Calculated properties

Calculations on NiRuAs4 (P2/m) with HSE06 yield a theoretical band gap of 0.0 eV.
With N12, we obtain for Ag2Li2SeTe (P-6m2) an energy of formation of -0.4 eV per atom.
With HSE06, we obtain for Co2TeSeBr2 (Pmm2) a theoretical band gap of 0.0 eV.
With OFR2, we obtain for ScIn2AlN4 (R-3m) (+3.6% biaxial strain in the (0001) plane) an energy relative to the unstrained cell of 38.38 meV/atom and a mean in-plane stress, positive in tension of 14.52 GPa.
With r²SCAN, we obtain for La2GaSn (Amm2) a plasma frequency of 2.55 eV, a rms Fermi velocity of 4.15 ×10⁵ m/s, a resistivity times mean free path of 33.9 ×10⁻¹⁶ Ω m², a lowest plasma frequency of 1.76 eV, a highest plasma frequency of 3.55 eV and a resistivity times mean free path along best axis of 17.8 ×10⁻¹⁶ Ω m².
With r²SCAN+rVV10, we obtain for Y2Se3 (R-3m) a volume of 28 Å³ per atom.
Calculations on LaAs3O9 (C2221) with r²SCAN yield an energy of formation of -1.8 eV per atom.
Calculations on p-type carriers in BeSiAsP (Cc) with r²SCAN with spin–orbit coupling yield a highest power factor over relaxation time (with a coefficient of at least 100 microvolt per K, 300 K) of 12 ×10¹⁰ W/(m K² s).
With r²SCAN, we obtain for BaTa2V2O11 (R-3m) an energy above hull of 0.0 meV/atom, a cohesive energy of 6.65 eV/atom, a density of 5.13 g/cm³ and a formation energy with spin-orbit coupling of -2.986 eV/atom.
Calculations on Ga4GeSb2Se (I-42m) with PBEsol yield a lowest optical phonon at the zone centre (negative if imaginary) of 54.62 cm⁻¹.
Calculations on ZrSrAs2 (P63/mmc) with r²SCAN yield an energy of formation of -1.4 eV per atom.
With r²SCAN+rVV10, we obtain for AgCoO2(10-10) [P63/mmc] on top of AlAs(110) [F-43m] a work of separation of 1.22 J/m², a shortest distance across of 1.80 Å and an interface dipole of -0.08 eV.